tetragonal Ba2ZnN2 [#139] by r2SCAN -> κL along a at 300 K (BTE, r2SCAN) 2.65 W m⁻¹ K⁻¹, r2SCAN lattice thermal conductivity κL in the b direction at 300 K from the phonon Boltzmann equation 2.65 W m⁻¹ K⁻¹, c-axis lattice thermal conductivity at 300 K from the Boltzmann transport equation with r2SCAN 3.27 W m⁻¹ K⁻¹, mean free path above which phonons carry half of the heat at 300 K (Boltzmann transport, r²SCAN) 8.0 nm, average lattice thermal conductivity κL at 300 K without isotope scattering (Boltzmann transport equation, r2SCAN) 2.88 W m⁻¹ K⁻¹, relative weight of four-phonon processes in the scattering of heat-conducting phonons at 300 K (r2SCAN Boltzmann transport) 14.8 %
tetragonal GaAl3As4 [#121] by r2SCAN -> κL along a at 300 K (BTE, r2SCAN) 47.85 W m⁻¹ K⁻¹, r2SCAN lattice thermal conductivity κL in the b direction at 300 K from the phonon Boltzmann equation 47.85 W m⁻¹ K⁻¹, c-axis lattice thermal conductivity at 300 K from the Boltzmann transport equation with r2SCAN 46.19 W m⁻¹ K⁻¹, mean free path above which phonons carry half of the heat at 300 K (Boltzmann transport, r²SCAN) 362.2 nm, average lattice thermal conductivity κL at 300 K without isotope scattering (Boltzmann transport equation, r2SCAN) 48.00 W m⁻¹ K⁻¹, relative weight of four-phonon processes in the scattering of heat-conducting phonons at 300 K (r2SCAN Boltzmann transport) 10.0 %
tetragonal GaSi2As [#122] by r²SCAN+rVV10 -> κL along a at 300 K (BTE, r2SCAN) 80.33 W m⁻¹ K⁻¹, r2SCAN lattice thermal conductivity κL in the b direction at 300 K from the phonon Boltzmann equation 80.33 W m⁻¹ K⁻¹, c-axis lattice thermal conductivity at 300 K from the Boltzmann transport equation with r2SCAN 66.34 W m⁻¹ K⁻¹, mean free path above which phonons carry half of the heat at 300 K (Boltzmann transport, r²SCAN) 452.2 nm, average lattice thermal conductivity κL at 300 K without isotope scattering (Boltzmann transport equation, r2SCAN) 80.91 W m⁻¹ K⁻¹, relative weight of four-phonon processes in the scattering of heat-conducting phonons at 300 K (r2SCAN Boltzmann transport) 14.8 %
monoclinic Cu2HgSiTe2Se2 [#5] by r²SCAN+rVV10 -> κL along a at 300 K (BTE, r2SCAN) 1.43 W m⁻¹ K⁻¹, r2SCAN lattice thermal conductivity κL in the b direction at 300 K from the phonon Boltzmann equation 1.71 W m⁻¹ K⁻¹, c-axis lattice thermal conductivity at 300 K from the Boltzmann transport equation with r2SCAN 1.71 W m⁻¹ K⁻¹, mean free path above which phonons carry half of the heat at 300 K (Boltzmann transport, r²SCAN) 58.0 nm, average lattice thermal conductivity κL at 300 K without isotope scattering (Boltzmann transport equation, r2SCAN) 1.56 W m⁻¹ K⁻¹, relative weight of four-phonon processes in the scattering of heat-conducting phonons at 300 K (r2SCAN Boltzmann transport) 23.0 %
orthorhombic Cs3VTe4 [#36] by r²SCAN+rVV10 -> κL along a at 300 K (BTE, r2SCAN) 0.19 W m⁻¹ K⁻¹, r2SCAN lattice thermal conductivity κL in the b direction at 300 K from the phonon Boltzmann equation 0.20 W m⁻¹ K⁻¹, c-axis lattice thermal conductivity at 300 K from the Boltzmann transport equation with r2SCAN 0.24 W m⁻¹ K⁻¹, mean free path above which phonons carry half of the heat at 300 K (Boltzmann transport, r²SCAN) 2.6 nm, average lattice thermal conductivity κL at 300 K without isotope scattering (Boltzmann transport equation, r2SCAN) 0.21 W m⁻¹ K⁻¹, relative weight of four-phonon processes in the scattering of heat-conducting phonons at 300 K (r2SCAN Boltzmann transport) 22.8 %